First-principles data

alpha-PbO, In_Pb center, 1 in 16 | DFT (LDA) | net spin moment of the cell: 1 μB | largest spin moment on one atom: 0.389 μB
stannite Cu2CdSnS4 [I-42m], V substituting for Sn, 1 in 4 | DFT-r2SCAN | net spin moment of the cell: 1.002 μB | largest spin moment on one atom: 1.318 μB
Ca3Gd4O9 [R3], Y substituting for Ca (site 2 of 3), 1 in 6 | DFT-PBEsol | net spin moment of the cell: 55.03 μB | largest spin moment on one atom: 6.819 μB
La2Cl5At [Pm], neutral Cl vacancy (site 1 of 5), 32-atom cell | DFT-r2SCAN | net spin moment of the cell: 1 μB | largest spin moment on one atom: 0.171 μB
orthorhombic BaH₄P₂O₈, neutral V_H center (site 2 of 2), 60-atom cell | r²SCAN+D3(BJ)-ATM (remark: doubtful: the cell isn't fully relaxed) | net spin moment of the cell: 1 μB | largest spin moment on one atom: 0.498 μB
Mg₂SnSiN₄ [P2₁], neutral V_N center (site 1 of 4), 32-atom cell | DFT-PBEsol | net spin moment of the cell: 0.995 μB | largest spin moment on one atom: 0.088 μB
Sn3Br2I4 [P-3m1], neutral I vacancy (site 2 of 2), 36-atom cell | DFT-PBEsol (remark: doubtful: the moment doesn't fit the electron count, so bands are partly filled on this k-mesh) | net spin moment of the cell: 0.778 μB | largest spin moment on one atom: 0.239 μB
Ba3W2O9 [R-3c], Ir substituting for W, 1 in 4 | DFT-r2SCAN | net spin moment of the cell: 3 μB
ScIn₂AlN₄ [R3̄m], neutral V_N center (next to 3 In and 3 Sc), 32-atom cell | vdW-DF (remark: doubtful: the moment doesn't fit the electron count, so bands are partly filled on this k-mesh) | net spin moment of the cell: 0.899 μB | largest spin moment on one atom: 0.174 μB
CaAsSe₃ [P1], C_As center (site 1 of 2), 1 in 6 | DFT-r2SCAN | net spin moment of the cell: 0.999 μB | largest spin moment on one atom: 0.250 μB
Mn₃ZnF₈ [C222], neutral V_F center (site 2 of 3), 36-atom cell | PBEsol+U (remark: not the ground state) | net spin moment of the cell: 44 μB | largest spin moment on one atom: 4.721 μB
ordered ZnS₀.₄Se₀.₆ [Cm], Cu_Zn center (site 3 of 3), 1 in 15 | DFT-r2SCAN (remark: doubtful: the moment doesn't fit the electron count, so bands are partly filled on this k-mesh) | net spin moment of the cell: 0.557 μB | largest spin moment on one atom: 0.185 μB
H₆CdI₂C₂N₂O₂ [P1̄], neutral V_I center, 30-atom cell | TM | net spin moment of the cell: 1 μB | largest spin moment on one atom: 0.286 μB
cubic Laves phase UIr₂, La_U center, 1 in 8 | HISS (remark: doubtful) | net spin moment of the cell: 17.02 μB
Ba2ZrPdO6 [Fm-3m], Ta substituting for Zr, 1 in 4 | optB88-vdW+U (remark: doubtful) | net spin moment of the cell: 0.054 μB | largest spin moment on one atom: 0.011 μB
RaAs₂O₆ [P3̄1m], neutral V_As center, 27-atom cell | PBEsol+SOC | net spin moment of the cell: 4.984 μB | largest spin moment on one atom: 0.579 μB | largest orbital moment on one atom, in size: 0.004 μB